DFT results

- LaAu₂Sn₂ [P4/nmm, no. 129]: r²SCAN energy above hull 0.0 meV/atom, cohesive energy 4.12 eV/atom, states at Fermi level 0.40 per eV per atom, unenhanced Sommerfeld coefficient 4.65 mJ/(mol K²), density 10.45 g/cm³, formation energy with spin-orbit coupling -0.679 eV/atom
- Cu₅GaP [P4/mmm, no. 123]: r²SCAN energy above hull 72 meV/atom, cohesive energy 3.75 eV/atom, states at Fermi level 0.29 per eV per atom, unenhanced Sommerfeld coefficient 4.76 mJ/(mol K²), density 7.80 g/cm³
- Sc₃Hf₂TaN₆ [C2/m, no. 12]: r²SCAN energy above hull 55 meV/atom, cohesive energy 7.10 eV/atom, states at Fermi level 0.27 per eV per atom, unenhanced Sommerfeld coefficient 7.6 mJ/(mol K²), density 9.32 g/cm³, formation energy with spin-orbit coupling -1.972 eV/atom
- Ti₂MoGe [P4/mmm, no. 123]: r²SCAN energy above hull 78 meV/atom, cohesive energy 5.19 eV/atom, states at Fermi level 0.48 per eV per atom, unenhanced Sommerfeld coefficient 4.56 mJ/(mol K²), density 7.04 g/cm³
- SrPt₅P₂ [Immm, no. 71]: r²SCAN energy above hull 101 meV/atom, cohesive energy 5.32 eV/atom, states at Fermi level 0.60 per eV per atom, unenhanced Sommerfeld coefficient 11.36 mJ/(mol K²), density 13.7 g/cm³, formation energy with spin-orbit coupling -0.665 eV/atom
- Tb₅Pd₂In₄ [Pbam, no. 55]: r²SCAN energy above hull 0.0 meV/atom, states at Fermi level 0.57 per eV per atom, unenhanced Sommerfeld coefficient 14.7 mJ/(mol K²), density 9.08 g/cm³, net moment without 4f moments 0.26 μB per formula unit
- Mn4Zn5Ga2 [P2/m]: r²SCAN energy above hull 64 meV/atom, cohesive energy 2.45 eV/atom, states at Fermi level 0.48 per eV per atom, unenhanced Sommerfeld coefficient 12.4 mJ/(mol K²), density 7.08 g/cm³
- InHfS₂ [R-3m, no. 166]: r²SCAN energy above hull 49 meV/atom, cohesive energy 4.97 eV/atom, states at Fermi level 0.40 per eV per atom, unenhanced Sommerfeld coefficient 3.72 mJ/(mol K²), density 6.04 g/cm³, formation energy with spin-orbit coupling -1.301 eV/atom
- Cu₃Ni₄ZrO₁₂ [Im-3, no. 204]: r2SCAN+U energy above hull 67 meV/atom, states at Fermi level 0.18 per eV per atom, unenhanced Sommerfeld coefficient 8.4 mJ/(mol K²), density 6.41 g/cm³
- La₂MgS₃ [P-3m1, no. 164]: r²SCAN energy above hull 86 meV/atom, cohesive energy 5.17 eV/atom, states at Fermi level 0.27 per eV per atom, unenhanced Sommerfeld coefficient 3.84 mJ/(mol K²), density 4.78 g/cm³
- L10 PtZn: r²SCAN energy above hull 40 meV/atom, cohesive energy 4.17 eV/atom, states at Fermi level 0.29 per eV per atom, unenhanced Sommerfeld coefficient 1.36 mJ/(mol K²), density 15.28 g/cm³, formation energy with spin-orbit coupling -0.556 eV/atom
- Pd₅AgAu₂ [Pbam, no. 55]: r²SCAN energy above hull 2 meV/atom, cohesive energy 3.85 eV/atom, states at Fermi level 0.70 per eV per atom, unenhanced Sommerfeld coefficient 13.28 mJ/(mol K²), density 13.58 g/cm³, formation energy with spin-orbit coupling -0.083 eV/atom
- Mg3Zr [P4/nmm]: r²SCAN energy above hull 13 meV/atom, cohesive energy 2.70 eV/atom, states at Fermi level 0.55 per eV per atom, unenhanced Sommerfeld coefficient 5.16 mJ/(mol K²), density 2.99 g/cm³
- Sc₄Pt₂Zn₅ [P2/m, no. 10]: r²SCAN energy above hull 120 meV/atom, cohesive energy 3.79 eV/atom, states at Fermi level 0.54 per eV per atom, unenhanced Sommerfeld coefficient 14.1 mJ/(mol K²), density 7.46 g/cm³, formation energy with spin-orbit coupling -0.619 eV/atom
- Bi₂Te₂Cl [C2/m, no. 12]: r2SCAN+rVV10 energy above hull 90 meV/atom, cohesive energy 2.72 eV/atom, states at Fermi level 0.18 per eV per atom, unenhanced Sommerfeld coefficient 2.15 mJ/(mol K²), density 6.73 g/cm³, formation energy with spin-orbit coupling -0.405 eV/atom
- FeInZrS₃ [Cmcm, no. 63]: r²SCAN energy above hull 73 meV/atom, cohesive energy 4.66 eV/atom, states at Fermi level 0.22 per eV per atom, unenhanced Sommerfeld coefficient 3.12 mJ/(mol K²), density 4.63 g/cm³
- Hf₂Ti₃Ir [P6₃/mmc, no. 194]: r²SCAN energy above hull 0.0 meV/atom, cohesive energy 6.10 eV/atom, states at Fermi level 1.22 per eV per atom, unenhanced Sommerfeld coefficient 17.34 mJ/(mol K²), density 10.64 g/cm³, formation energy with spin-orbit coupling -0.454 eV/atom
- NiRhZnGa [F-43m]: r²SCAN energy above hull 34 meV/atom, cohesive energy 4.08 eV/atom, states at Fermi level 0.51 per eV per atom, unenhanced Sommerfeld coefficient 4.80 mJ/(mol K²), density 9.75 g/cm³
- Ta₆NbCo₆ [R-3m, no. 166]: r²SCAN energy above hull 60 meV/atom, cohesive energy 6.48 eV/atom, states at Fermi level 0.93 per eV per atom, unenhanced Sommerfeld coefficient 28.5 mJ/(mol K²), density 13.81 g/cm³, formation energy with spin-orbit coupling -0.136 eV/atom
- Mg₅Sn₆ [C2/m, no. 12]: r²SCAN energy above hull 136 meV/atom, cohesive energy 2.60 eV/atom, states at Fermi level 0.37 per eV per atom, unenhanced Sommerfeld coefficient 9.5 mJ/(mol K²), density 5.03 g/cm³, formation energy with spin-orbit coupling -0.042 eV/atom
- LaMgGa [Pnma, no. 62]: r²SCAN energy above hull 62 meV/atom, cohesive energy 3.31 eV/atom, states at Fermi level 0.24 per eV per atom, unenhanced Sommerfeld coefficient 1.71 mJ/(mol K²), density 5.05 g/cm³
- Sr₂Pt₃AuSb₄ [P-4m2, no. 115]: r²SCAN energy above hull 37 meV/atom, cohesive energy 4.22 eV/atom, states at Fermi level 0.35 per eV per atom, unenhanced Sommerfeld coefficient 8.2 mJ/(mol K²), density 10.05 g/cm³, formation energy with spin-orbit coupling -0.774 eV/atom
- Y₁₀Al₄Ge₁₁ [C2/m, no. 12]: r²SCAN energy above hull 10 meV/atom, cohesive energy 4.75 eV/atom, states at Fermi level 0.44 per eV per atom, unenhanced Sommerfeld coefficient 26.0 mJ/(mol K²), density 5.57 g/cm³
- SrCu3Ge [P4/nmm]: r²SCAN energy above hull 94 meV/atom, cohesive energy 3.67 eV/atom, states at Fermi level 0.49 per eV per atom, unenhanced Sommerfeld coefficient 5.80 mJ/(mol K²), density 6.45 g/cm³
- Fe₅Ni₆Rh [Cmmm, no. 65]: r²SCAN energy above hull 31 meV/atom, cohesive energy 4.83 eV/atom, states at Fermi level 0.57 per eV per atom, unenhanced Sommerfeld coefficient 16.2 mJ/(mol K²), density 8.89 g/cm³
- In₈Ga₃Sn₄ [P-4m2, no. 115]: r²SCAN energy above hull 98 meV/atom, cohesive energy 2.62 eV/atom, states at Fermi level 0.42 per eV per atom, unenhanced Sommerfeld coefficient 14.8 mJ/(mol K²), density 6.95 g/cm³, formation energy with spin-orbit coupling 0.100 eV/atom
- ScNi₃Zn₉ [C2/m, no. 12]: r²SCAN energy above hull 1 meV/atom, cohesive energy 2.67 eV/atom, states at Fermi level 0.38 per eV per atom, unenhanced Sommerfeld coefficient 11.8 mJ/(mol K²), density 7.58 g/cm³
- LaCuGa [C2/m, no. 12]: r²SCAN energy above hull 29 meV/atom, cohesive energy 4.03 eV/atom, states at Fermi level 0.63 per eV per atom, unenhanced Sommerfeld coefficient 4.47 mJ/(mol K²), density 6.99 g/cm³
- Rb₃CeTh₂Se₆ [C2/m, no. 12]: r2SCAN+rVV10 energy above hull 42 meV/atom, cohesive energy 4.82 eV/atom, states at Fermi level 0.74 per eV per atom, unenhanced Sommerfeld coefficient 20.9 mJ/(mol K²), density 5.79 g/cm³, formation energy with spin-orbit coupling -1.851 eV/atom
- Ba₂Ga₅Sn₃ [P-4m2, no. 115]: r²SCAN energy above hull 77 meV/atom, cohesive energy 3.20 eV/atom, states at Fermi level 0.30 per eV per atom, unenhanced Sommerfeld coefficient 7.0 mJ/(mol K²), density 6.15 g/cm³, formation energy with spin-orbit coupling -0.397 eV/atom
- TlAgMnBr₆ [P312, no. 149]: r2SCAN+U+rVV10 energy above hull 48 meV/atom, states at Fermi level 0.10 per eV per atom, unenhanced Sommerfeld coefficient 1.98 mJ/(mol K²), density 5.57 g/cm³, formation energy with spin-orbit coupling -0.715 eV/atom
- CaCu₉Zn₂ [I4₁/amd, no. 141]: r²SCAN energy above hull 25 meV/atom, cohesive energy 3.42 eV/atom, states at Fermi level 0.31 per eV per atom, unenhanced Sommerfeld coefficient 8.6 mJ/(mol K²), density 7.56 g/cm³